Simulation summary

| Compound | Space group | System | Functional | Result |
|---|---|---|---|---|
| delafossite CuCoO2 | R-3m | temperature: 300, mass of: Co, mass: 27.0 | Boltzmann equation in r2SCAN+U, with Co's mass set to 27 | mean lattice thermal conductivity at 300 K by the Boltzmann equation in r2SCAN+U, with one element's mass changed 110.98 W/(m K); lattice thermal conductivity in its best direction at 300 K by the Boltzmann equation in r2SCAN+U, with one element's mass changed 122.19 W/(m K); lattice thermal conductivity in its worst direction at 300 K by the Boltzmann equation in r2SCAN+U, with one element's mass changed 88.55 W/(m K); ratio of the best direction's lattice thermal conductivity to the worst's at 300 K by the Boltzmann equation in r2SCAN+U, with one element's mass changed 1.38; mean lattice thermal conductivity with one isotope of each element at 300 K by the Boltzmann equation in r2SCAN+U, with one element's mass changed 113.37 W/(m K); mean width of the phonons, as a share of their frequency, at 300 K by the Boltzmann equation in r2SCAN+U, with one element's mass changed 1.97 % |
| Pd2P4S5O7 | P1 | - | DFT (r2SCAN) | mean distance from S to its nearest neighbour 1.987 Å |
| CuBa4N3 | P2_1/c | - | DFT (r2SCAN) | formation energy -0.52 eV/atom |
| NiCrSb2 | P-3m1 | - | DFT (r2SCAN) | plasma frequency 3.66 eV; rms Fermi velocity 4.79 ×10⁵ m/s; resistivity times mean free path 18.8 ×10⁻¹⁶ Ω m²; lowest plasma frequency 2.73 eV; highest plasma frequency 4.04 eV; resistivity times mean free path along best axis 15.9 ×10⁻¹⁶ Ω m² |